{"compound": "Rb2PuHfTe4", "space_group": "P2/m", "method": "r2SCAN+rVV10", "DOS at the Fermi level [per eV per atom]": 0.49}